Calculated properties

* VZn₁₃ (C2/m, No. 12): r2SCAN total spin moment per formula unit 0.00 μB
* CoCrO₄ (Pnma, No. 62): PBE (remark: other calculations of this phase find no net moment) total spin moment per formula unit 0.79 μB
* Cs2ZnPb (Cmcm): HSE06 total spin moment per formula unit 0.00 μB
* Lu₃Bi₅O₁₂ (I-43m, No. 217): r2SCAN total spin moment per formula unit 0.00 μB